lithium calcium silicate (space group I-42m) (300 K) was studied in r2SCAN meta-GGA, where its frequency below which heat is carried (50%) equals 115 cm-1 and its frequency below which heat is carried (90%) equals 293 cm-1.

tribasic copper chloride (space group P21/m) was studied in r2SCAN+rVV10, where its net magnetic moment equals 0.00 μB per atom.

Within r2SCAN meta-GGA, Sr5Nb4O15 (space group P-3c1) (300 K) is found to have a cubic forces at classical thermal displacements percent of harmonic of 15, a four phonon percent of heat carrying phonons scattering of 12 and a tunnelling percent of conductivity of 38.

Within SevenNet-l3i5 (machine-learned potential), BaIn2SnO6 (space group R3) is found to have a formation energy of -1.80 eV per atom.

Li3AgS2 (space group Ibam) was studied in r2SCAN shifted to the HSE06 gap, where its refractive index at long wavelengths equals 2.17, its electronic permittivity equals 4.69, its refractive index at 589 nm equals 2.26, its birefringence at long wavelengths equals 0.013, its birefringence at 589 nm equals 0.020 and its Abbe number equals 16.

Ru2RhPt (space group P2/m) was studied in DFT-LDA (remark: doubtful: the average over energy may be far from the value at the Fermi level itself, and can even change the other way), where its density of states within about 0.2 eV of the Fermi level equals 1.180 states/eV per atom.

Within an estimate of Ce³⁺'s light (r2SCAN+U ΔSCF and a learned potential's force constants), Y3InO6 (space group R-3) is found to have an estimated Stokes shift of Ce³⁺ of 0.20 eV and an estimated width of each of Ce³⁺'s two emission bands at 300 K of 197 meV.

Within r2SCAN meta-GGA, the (20-21) facet of LiHg3 (space group P63/mmc) is found to have a surface energy of 0.38 J/m².

Mn2Pd5Zn (space group Pbam) was studied in r2SCAN meta-GGA, where its volume equals 14.6 Å³ per atom.

Within r2SCAN meta-GGA, Ga2Al3 (space group R-3m) is found to have an interband ε2 (0.5 eV) of 138, an interband ε2 (0.75 eV) of 92, an interband ε2 (1 eV) of 39, an interband ε2 (1.25 eV) of 44, an interband ε2 (1.5 eV) of 48 and an interband ε2 (2 eV) of 19.

ZrCuSiP (space group P4/nmm) was studied in r2SCAN meta-GGA, where its formation energy equals -0.79 eV per atom.

Within r2SCAN+rVV10, MgGaAlTe2Se2 (space group C2) (at 600 K) is found to have a lattice thermal conductivity (a) of 2.5 W/(m K), a lattice thermal conductivity (b) of 2.9 W/(m K) and a lattice thermal conductivity (c) of 2.5 W/(m K).

Within r2SCAN meta-GGA, Mg2Zn2Se3Te (space group Cm) is found to have a computed smallest direct gap of 2.011 eV.

Within r2SCAN+rVV10, the Mo5Si3(100) [I4/mcm]/SiC(100) [F-43m] interface is found to have a shortest distance across of 1.85 Å.

Within r2SCAN meta-GGA, LaNiPdP2 (space group P4/nmm) is found to have a bulk modulus of 136 GPa.

Hg5Te4Se (space group R3m) was studied in r2SCAN+rVV10, where its bulk modulus equals 45 GPa.

ErSb(100) [Fm-3m] on a RbH(100) [Fm-3m] substrate was studied in r2SCAN+rVV10 with HSE06 band edges (remark: this method failed a lab check: a barrier's change between two metals on one substrate; 4f levels left out), where its electron barrier equals 0.273 eV and its hole barrier equals 3.63 eV.

Within r2SCAN meta-GGA, BaCuHg2F8 (space group P-1) is found to have an electron mass (at 16° from the normal to the bc plane) of 0.49 m_e, an electron mass (at 15° from the normal to the ab plane) of 0.60 m_e and an electron mass (at 19° from b) of 0.68 m_e.

CoC2N2S2 (space group C2/m) (at 2 GPa) was studied in rVV10 (remark: doubtful), where its lowest optical phonon at the zone centre (negative if imaginary) equals 88.65 cm⁻¹.

Within HSE06 hybrid DFT, Ni7Cu2 (space group C2/m) (at the lattice parameters of Pd7Cu2) (remark: doubtful: the cell isn't fully relaxed) is found to have a density of states within about 0.2 eV of the Fermi level of 0.328 states/eV per atom, a spin polarisation near the Fermi level of -17.64 % and a largest spin moment on one atom of 1.026 μB.

LaAu2Ge2 (space group P4/nmm) was studied in r2SCAN meta-GGA, where its states at Fermi level with spin-orbit coupling equals 0.31 per eV per atom.

Within DFT (PBEsol), Ti5N4 (space group I4/m) is found to have a bulk modulus of 245 GPa.

A dilute solid solution of zirconium in bcc tantalum metal was studied in r2SCAN meta-GGA (remark: it replaces Ta), where its heat of solution from its element equals 0.61 eV, its heat of solution at saturation equals 0.61 eV, its change of volume equals 4.1 Å³ per solute atom and its strongest binding with a neighbouring vacancy equals 0.54 eV.

Rb2K2ZnP2 (space group R-3m) was studied in r2SCAN+rVV10, where its electron mass (in the ab plane) equals 0.31 m_e and its electron mass (along c) equals 0.28 m_e.

Within r2SCAN meta-GGA, NaPrS2 (space group R-3m) is found to have a quadrupole coupling size (S) of 0.102 MHz and a highest NQR line (S) of 0.051 MHz.

CdBeSe2 (space group Pmc21) (600 K) was studied in r2SCAN meta-GGA, where its frequency below which heat is carried in 100 nm grains (50%) equals 51 cm-1 and its frequency below which heat is carried in 100 nm grains (90%) equals 149 cm-1.

Within r2SCAN meta-GGA, thallium titanyl phosphate (space group Pna21) is found to have an electron density of states mass of 4.9 m_e, an effective density of conduction states at 300 K of 2.7e+20 per cm³, a distance to the next conduction band of 0.00 eV, a hole mass of 2.4 m_e, a hole density of states mass of 3.4 m_e and an effective density of valence states at 300 K of 1.6e+20 per cm³.

Fr2RbMnO4 (space group Imm2) was studied in HSE06 hybrid DFT, where its computed least direct gap equals 3.45 eV and its computed band gap with spin-orbit coupling equals 3.42 eV.

The terbium vacancy in Tb3ONSe2 (space group C2/m) (on the 4i (0.19, 0, 0.68) site) was studied in r2SCAN with HSE06 band edges (remark: 4f levels left out), where its transition level above valence band (+3/+2) equals 0.36 eV, its transition level below conduction band (+3/+2) equals 2.57 eV, its transition level above valence band (+2/+1) equals 0.39 eV, its transition level below conduction band (+2/+1) equals 2.55 eV, its transition level above valence band (-2/-3) equals 1.44 eV and its transition level below conduction band (-2/-3) equals 1.49 eV.

Within r2SCAN meta-GGA, HoCo3Cu2 (space group P6/mmm) is found to have an absorption of a small sphere in water (400 to 700 nm) of 15 μm²/μm³ and an absorption of a small sphere in water (700 to 1350 nm) of 4.9 μm²/μm³.

Within r2SCAN meta-GGA, CoNi5Rh4 (space group C2/m) is found to have a mean Bader charge (Co) of 0.39 e, a mean Bader charge (Ni) of 0.13 e and a mean Bader charge (Rh) of -0.26 e.

MgY2SnN4 (space group I-42m) was studied in r2SCAN meta-GGA, where its volume equals 16.2 Å³ per atom.